Calculated properties

At the DFT (r2SCAN) level, ScNbO4 (I41/a) shows a convex hull distance ΔE_hull of 30 meV per atom, an atomization energy per atom of 6.97 eV atom⁻¹ and a crystallographic density D_x of 5.11 g/cm3.
According to r²SCAN+U+rVV10, KCaMoCl6 (No. 163) has a convex hull distance ΔE_hull of 14 meV per atom and a crystallographic density D_x of 2.48 g/cm3.
According to DFT (r2SCAN), ScIn2NpO8 (No. 65) has a convex hull distance ΔE_hull of 70 meV per atom, an atomization energy per atom of 5.50 eV atom⁻¹, a crystallographic density D_x of 6.73 g/cm3 and a ΔE_f with SOC of -2.543 eV atom⁻¹.
According to r²SCAN+rVV10, C12H16CoN2O6 (C2/c) has a convex hull distance ΔE_hull of 160 meV per atom, an atomization energy per atom of 4.79 eV atom⁻¹ and a crystallographic density D_x of 1.71 g/cm3.
At the r²SCAN+U level, LaYMo2O8 (No. 82) shows a convex hull distance ΔE_hull of 35 meV per atom and a crystallographic density D_x of 5.70 g/cm3.
According to r²SCAN+rVV10, Cs2Tl2Se3 (No. 12) has a convex hull distance ΔE_hull of 52 meV per atom, an atomization energy per atom of 2.90 eV atom⁻¹, a crystallographic density D_x of 5.63 g/cm3 and a ΔE_f with SOC of -0.825 eV atom⁻¹.
At the r²SCAN+U level, Li4SrCu3F12 (No. 204) shows a convex hull distance ΔE_hull of 0.0 meV per atom and a crystallographic density D_x of 4.37 g/cm3.
At the DFT (r2SCAN) level, Li4Dy3TmS8 (No. 166) shows a convex hull distance ΔE_hull of 1 meV per atom and a crystallographic density D_x of 4.84 g/cm3.
According to r²SCAN+U, CsMnPuF6 (No. 149) has a convex hull distance ΔE_hull of 129 meV per atom and a crystallographic density D_x of 4.59 g/cm3.
At the r²SCAN+U level, CsCrAs2O7 (P21/c) shows a convex hull distance ΔE_hull of 0.0 meV per atom and a crystallographic density D_x of 4.42 g/cm3.
According to r²SCAN+U, BaNi3(CO3)4 (R32) has a convex hull distance ΔE_hull of 66 meV per atom and a crystallographic density D_x of 4.29 g/cm3.
According to r²SCAN+rVV10, C14H16Ag2F6N6O8S2 (C2/m) has a convex hull distance ΔE_hull of 299 meV per atom, an atomization energy per atom of 4.53 eV atom⁻¹ and a crystallographic density D_x of 2.26 g/cm3.
At the r²SCAN+U level, MgZnNiMnTi4O12 (P1) shows a convex hull distance ΔE_hull of 12 meV per atom and a crystallographic density D_x of 4.68 g/cm3.
At the DFT (r2SCAN) level, CuB4O7 (No. 63) shows a convex hull distance ΔE_hull of 25 meV per atom, an atomization energy per atom of 6.30 eV atom⁻¹ and a crystallographic density D_x of 4.07 g/cm3.
According to r²SCAN+U+rVV10, MoHC2O3Cl6 (No. 2) has a convex hull distance ΔE_hull of 143 meV per atom and a crystallographic density D_x of 2.51 g/cm3.
According to r²SCAN+U, MnHfF6 (No. 225) has a convex hull distance ΔE_hull of 0.0 meV per atom, a crystallographic density D_x of 4.15 g/cm3 and a ΔE_f with SOC of -3.663 eV atom⁻¹. Measurements on it find a density of 4.25 g/cm³ (X-ray density, X-ray powder diffraction).
According to r²SCAN+rVV10, Rb4YbI6 (No. 167) has a convex hull distance ΔE_hull of 0.0 meV per atom, an atomization energy per atom of 3.03 eV atom⁻¹, a crystallographic density D_x of 4.32 g/cm3 and a ΔE_f with SOC of -1.708 eV atom⁻¹.
At the r²SCAN+rVV10 level, Tl2TeS3 (Pnma) shows a convex hull distance ΔE_hull of 0.0 meV per atom, an atomization energy per atom of 3.02 eV atom⁻¹, a crystallographic density D_x of 6.44 g/cm3 and a ΔE_f with SOC of -0.229 eV atom⁻¹.
At the DFT (r2SCAN) level, CuMg2WO6 (P1) shows a convex hull distance ΔE_hull of 93 meV per atom, an atomization energy per atom of 5.48 eV atom⁻¹, a crystallographic density D_x of 5.93 g/cm3 and a ΔE_f with SOC of -2.244 eV atom⁻¹.
At the r²SCAN+rVV10 level, Na2ScInBr6 (No. 146) shows a convex hull distance ΔE_hull of 38 meV per atom, an atomization energy per atom of 3.41 eV atom⁻¹ and a crystallographic density D_x of 3.71 g/cm3.
At the r²SCAN+rVV10 level, Tl2IF (No. 62) shows a convex hull distance ΔE_hull of 2 meV per atom, an atomization energy per atom of 3.07 eV atom⁻¹, a crystallographic density D_x of 7.82 g/cm3 and a ΔE_f with SOC of -1.218 eV atom⁻¹.
According to DFT (r2SCAN), Ba2Ti6O11N2 (C2/m) has a convex hull distance ΔE_hull of 26 meV per atom, an atomization energy per atom of 6.56 eV atom⁻¹ and a crystallographic density D_x of 4.73 g/cm3.
According to r²SCAN+rVV10, Ca2MgCl6 (C2/m) has a convex hull distance ΔE_hull of 41 meV per atom, an atomization energy per atom of 4.14 eV atom⁻¹ and a crystallographic density D_x of 2.26 g/cm3.
According to r²SCAN+rVV10, C13H13NOS (No. 7) has a convex hull distance ΔE_hull of 157 meV per atom, an atomization energy per atom of 4.98 eV atom⁻¹ and a crystallographic density D_x of 1.42 g/cm3.
According to DFT (r2SCAN), Ga2Se2S (No. 9) has a convex hull distance ΔE_hull of 15 meV per atom, an atomization energy per atom of 3.46 eV atom⁻¹ and a crystallographic density D_x of 4.56 g/cm3.
According to DFT (r2SCAN), CaPdF5 (No. 15) has a convex hull distance ΔE_hull of 23 meV per atom, an atomization energy per atom of 4.15 eV atom⁻¹ and a crystallographic density D_x of 3.72 g/cm3.
At the r²SCAN+U level, CaCuO2 (No. 11) shows a convex hull distance ΔE_hull of 83 meV per atom and a crystallographic density D_x of 4.58 g/cm3.
At the r²SCAN+U level, CeCoO3 (No. 63) shows a convex hull distance ΔE_hull of 145 meV per atom and a crystallographic density D_x of 7.06 g/cm3.
According to r²SCAN+U, CsLiMoF6 (No. 5) has a convex hull distance ΔE_hull of 25 meV per atom and a crystallographic density D_x of 3.57 g/cm3.
According to DFT (r2SCAN), SeO2 (No. 92) has a convex hull distance ΔE_hull of 57 meV per atom, an atomization energy per atom of 3.38 eV atom⁻¹ and a crystallographic density D_x of 4.18 g/cm3. When SeO2 (downeyite, P42/mbc) is measured, the density is 4.15 g/cm³.
According to DFT (r2SCAN), K3RhO3 (No. 2) has a convex hull distance ΔE_hull of 51 meV per atom, an atomization energy per atom of 3.59 eV atom⁻¹ and a crystallographic density D_x of 3.21 g/cm3.
According to r²SCAN+rVV10, Li2PdI6 (P-31m) has a convex hull distance ΔE_hull of 19 meV per atom, an atomization energy per atom of 2.50 eV atom⁻¹, a crystallographic density D_x of 5.03 g/cm3 and a ΔE_f with SOC of -0.678 eV atom⁻¹.